Compound & Symmetry & Functional & Result \\
\hline
Nb$_9$Co$_4$Ge & I4/mcm, #140 & r2SCAN meta-GGA & energy above hull 39 meV/atom; cohesive energy 5.91 eV/atom; states at Fermi level 0.75 per eV per atom; unenhanced Sommerfeld coefficient 24.8 mJ/(mol K²); density 8.72 g/cm³ \\
AgTe$_3$ & Im-3m, #229 & r²SCAN+rVV10 & energy above hull 11 meV/atom; cohesive energy 2.69 eV/atom; states at Fermi level 0.61 per eV per atom; unenhanced Sommerfeld coefficient 5.76 mJ/(mol K²); density 7.27 g/cm³; formation energy with spin-orbit coupling -0.017 eV/atom \\
BaEuZnTe$_3$ & Cmcm, #63 & r²SCAN+rVV10 & energy above hull 31 meV/atom; cohesive energy 3.81 eV/atom; states at Fermi level 0.08 per eV per atom; unenhanced Sommerfeld coefficient 1.14 mJ/(mol K²); density 6.00 g/cm³; formation energy with spin-orbit coupling -1.501 eV/atom \\
VZn & P4/mmm & r2SCAN meta-GGA & energy above hull 0.0 meV/atom; cohesive energy 3.22 eV/atom; states at Fermi level 0.49 per eV per atom; unenhanced Sommerfeld coefficient 2.32 mJ/(mol K²); density 6.99 g/cm³ \\
Ca$_2$Pt$_3$GeSi$_4$ & P-4m2, #115 & r2SCAN meta-GGA & energy above hull 47 meV/atom; cohesive energy 5.20 eV/atom; states at Fermi level 0.38 per eV per atom; unenhanced Sommerfeld coefficient 8.9 mJ/(mol K²); density 7.98 g/cm³; formation energy with spin-orbit coupling -0.812 eV/atom \\
Sc$_2$MnRh$_3$ & P-3m1, #164 & r2SCAN meta-GGA & energy above hull 0.0 meV/atom; cohesive energy 5.51 eV/atom; states at Fermi level 0.26 per eV per atom; unenhanced Sommerfeld coefficient 3.66 mJ/(mol K²); density 8.03 g/cm³ \\
Ca$_2$TiRuO$_6$ & P2$_1$/c, #14 & r2SCAN meta-GGA & energy above hull 5 meV/atom; cohesive energy 5.98 eV/atom; states at Fermi level 0.26 per eV per atom; unenhanced Sommerfeld coefficient 6.1 mJ/(mol K²); density 4.80 g/cm³ \\
Sr$_3$Ag$_2$In$_4$ & C2/m, #12 & r2SCAN meta-GGA & energy above hull 8 meV/atom; cohesive energy 2.81 eV/atom; states at Fermi level 0.45 per eV per atom; unenhanced Sommerfeld coefficient 9.54 mJ/(mol K²); density 6.06 g/cm³ \\
BaIrCuGa & R3m & r2SCAN meta-GGA & energy above hull 47 meV/atom; cohesive energy 4.35 eV/atom; states at Fermi level 0.54 per eV per atom; unenhanced Sommerfeld coefficient 5.08 mJ/(mol K²); density 8.39 g/cm³; formation energy with spin-orbit coupling -0.368 eV/atom \\
SrPdP & I4$_1$md, #109 & r2SCAN meta-GGA & energy above hull 13 meV/atom; cohesive energy 4.20 eV/atom; states at Fermi level 0.40 per eV per atom; unenhanced Sommerfeld coefficient 2.85 mJ/(mol K²); density 5.75 g/cm³ \\
Hf2ZrIr & Cmcm & r2SCAN meta-GGA & energy above hull 80 meV/atom; cohesive energy 6.92 eV/atom; states at Fermi level 1.23 per eV per atom; unenhanced Sommerfeld coefficient 11.56 mJ/(mol K²); density 12.8 g/cm³; formation energy with spin-orbit coupling -0.543 eV/atom \\
Fe$_2$Co & P-3m1, #164 & r2SCAN meta-GGA & energy above hull 6 meV/atom; cohesive energy 4.84 eV/atom; states at Fermi level 0.39 per eV per atom; unenhanced Sommerfeld coefficient 2.76 mJ/(mol K²); density 8.27 g/cm³ \\
Tl2MnCr2Se6 & C2/m & r2SCAN meta-GGA & energy above hull 0.0 meV/atom; cohesive energy 3.40 eV/atom; states at Fermi level 0.14 per eV per atom; unenhanced Sommerfeld coefficient 3.5 mJ/(mol K²); density 6.36 g/cm³; formation energy with spin-orbit coupling -0.692 eV/atom \\
GdPd$_3$ & Pm-3m, #221 & r2SCAN meta-GGA & energy above hull 0.0 meV/atom; cohesive energy 4.93 eV/atom; states at Fermi level 0.27 per eV per atom; unenhanced Sommerfeld coefficient 2.56 mJ/(mol K²); density 11.36 g/cm³ \\
Hf$_5$ZrIn$_6$ & Immm, #71 & r2SCAN meta-GGA & energy above hull 0.0 meV/atom; cohesive energy 4.61 eV/atom; states at Fermi level 0.58 per eV per atom; unenhanced Sommerfeld coefficient 16.6 mJ/(mol K²); density 10.8 g/cm³; formation energy with spin-orbit coupling -0.290 eV/atom \\
Ca$_2$InSbAs & P2$_1$/m, #11 & r²SCAN+rVV10 & energy above hull 74 meV/atom; cohesive energy 3.54 eV/atom; states at Fermi level 0.16 per eV per atom; unenhanced Sommerfeld coefficient 1.85 mJ/(mol K²); density 4.78 g/cm³; formation energy with spin-orbit coupling -0.958 eV/atom \\